Q: What does r²SCAN give for Sc₃Co₂Ga₉ (Immm)?
A: The magnetic moment is 0.00 μB per formula unit.

Q: What does revTPSS give for thiospinel ZnCr₂S₄ (remark: in its own antiferromagnetic order)?
A: The total spin moment per formula unit is 0.00 μB.

Q: What does r²SCAN give for Ba₄Cu₇Sc₂AlO₆ (Imm2)?
A: The magnetic moment per formula unit is 0.00 μB.

Q: What does r2SCAN+rVV10 give for MgPd5P4 (I4/mcm)?
A: The total magnetic moment per formula unit is 0.00 μB.

Q: What does r²SCAN give for rosiaite-type CaSb₂O₆?
A: The total magnetization is 0.00 μB per formula unit.

Task: estimate the HSE06+D3(BJ) result for C₂₀H₁₂N₄NiS₈ (P1̄) (remark: other calculations of this phase find no net moment).
Answer: magnetic moment 1.99 μB per formula unit

Task: estimate the AM05+SOC result for LiMnN (Pmn2₁) (remark: other calculations of this phase find no net moment).
Answer: magnetic moment 0.90 μB/formula unit

Q: What does r²SCAN give for La₂TaN₂ (P4/nmm)?
A: The total spin moment is 0.00 μB per formula unit.